DFT results

We ran HSE06+D3 on Sb2TeS2 (R-3m) and found that its computed minimum direct energy gap is 1.21 eV, its computed band gap including spin-orbit coupling is 1.03 eV, its mass per unit volume is 5.65 g/cm3 and its energy relative to competing phases is 115 meV per atom. When rhombohedral Na$_{3}$Cr$_{3}$SnO$_{8}$ (R$\bar{3}$m, rhombohedral) is calculated with hybrid DFT (HSE06), the computed minimum direct energy gap is 4.90 eV and the computed band gap including spin-orbit coupling is 4.71 eV.